First-principles data

Compound & Symmetry & Case & Theory & Remark & Result & experiment \\
\hline
Eu$_{4}$MgSe$_{2}$Te$_{3}$ & R3m & - & MACE-MPA-0 (machine-learned potential) & - & formation energy -1.6 eV per atom & - \\
cubic GaAs(110) on top of rock-salt MgO(100) & - & - & r²SCAN+rVV10 with HSE06 band edges & - & valence offset (film less substrate) 1.41 eV; conduction offset (film less substrate) -3.98 eV & the interface of MgO with GaAs: valence band offset = 4.2 eV (in size, (001) face, MgO on GaAs(001), photoemission), conduction band offset = 2.2 eV (in size, (001) face, MgO on GaAs(001), photoemission) \\
RhPoAt & C2/m & - & HSE06 & - & theoretical band gap 0.2 eV & - \\
Ag2Mo2O7 & P-1 & S on O's site, site 2i at 0.14 0.75 0.84 & r²SCAN with HSE06 band edges & further charges may be stable & zero phonon line (electron capture at charge +1) 2.23 eV; relaxation energy (electron capture at charge +1) 0.64 eV; mean phonon energy (electron capture at charge +1) 41 meV; classical barrier to nonradiative capture (electron capture at charge +1) 0.99 eV; emission peak if radiative (electron capture at charge +1) 1.59 eV; emission width at 300 K (electron capture at charge +1) 0.47 eV & - \\
TiV$_{2}$ & Cmmm & - & PBEsol & without LO-TO splitting & highest zone-center phonon 273 cm⁻¹ & - \\
non-crystalline Si$_{0.86}$Al$_{0.07}$Y$_{0.07}$O$_{1.551}$N$_{0.253}$ & - & - & a learned potential & - & density 2.586 g/cm³; number density 72.008 atoms/nm³; mean coordination of the cations 4.153 & - \\
Cs2Ba2PuO6 & C2/m & - & r²SCAN+U & - & sizes of spin moments (with spin-orbit coupling, Pu) 1.99 μB; net spin moment (with spin-orbit coupling) 1.88 μB per formula unit & - \\
HfZrS$_{2}$Se$_{2}$ & C2/m & two-dimensional structure, 2-layer & r²SCAN+D3(BJ) & - & surface ionization energy 6.2 eV & - \\